Calculated properties

Crystal; Symmetry; Functional; Vibrational entropy (50 K) [J/(mol K)]; Vibrational entropy (100 K) [J/(mol K)]; Vibrational entropy (200 K) [J/(mol K)]; Vibrational entropy (298 K) [J/(mol K)]; Vibrational entropy (600 K) [J/(mol K)]; Vibrational entropy (1000 K) [J/(mol K)]; observed
orthorhombic CaZn₂; Imma; r²SCAN; 12.9; 42.6; 86.4; 114.6; 165.9; 204.0; standard entropy = 101.7 J/(mol K) (298 K)
tetragonal NiAl₂S₄; P4₁22; r²SCAN; 6.3; 34.3; 102.9; 158.9; 270.9; 358.4; -
monoclinic SrCu(SeO₃)₂; C2/c; r²SCAN; 25; 76; 166; 237; 386; 507; -
SO2; Aea2; r2SCAN+rVV10; 15.9; 39.9; 71.7; 93.0; 135.0; 169.8; -